{"formula": "bronze-phase titania(110) surface", "case": "slab thickness = 7.2 Å", "experiment": "TiO2 (phase not stated): surface electron affinity 4.8 eV (single crystal, (110) face, derived from measured work function minus bulk Fermi level depth, UPS and conductivity)", "xc": "DFT-PBE", "E_vac − E_CBM [eV]": 4.47}
{"formula": "NaCl-type lithium bromide(001) surface", "case": "slab thickness = 16.5 Å", "xc": "DFT-r2SCAN", "E_vac − E_CBM [eV]": 1.17}
{"formula": "Sn3Se2S4", "case": "nanosheet", "xc": "DFT-PBE", "E_vac − E_CBM [eV]": 5.24}
{"formula": "InGaSSe", "case": "sheet, two layers, parallel, S over Se", "xc": "DFT (LDA)", "remark": "doubtful", "E_vac − E_CBM [eV]": 4.41}
{"formula": "CuPt-ordered Ga2AsSb", "sg": "R3m", "case": "(11-20) surface, 8.5 Å film", "xc": "optB88-vdW", "E_vac − E_CBM [eV]": 4.01}
{"formula": "trigonal Mg3SSe2(11-20) surface", "sg": "P3m1", "case": "slab thickness = 8.3 Å", "xc": "MS2", "E_vac − E_CBM [eV]": 3.07}
{"formula": "orthorhombic SnHfS4(110) surface", "sg": "Imma", "case": "slab thickness = 10.4 Å", "xc": "DFT (LDA)", "E_vac − E_CBM [eV]": 5.36}
{"formula": "GaSe", "case": "sheet", "xc": "DFT-r2SCAN", "E_vac − E_CBM [eV]": 3.57}
{"formula": "alpha-stannous oxide", "case": "nanosheet, number of layers: 1", "experiment": "SnO (P4/nmm): surface electron affinity 3.8 eV (printed film about 4 nm thick, UPS)", "xc": "DFT-PBEsol", "E_vac − E_CBM [eV]": 2.51}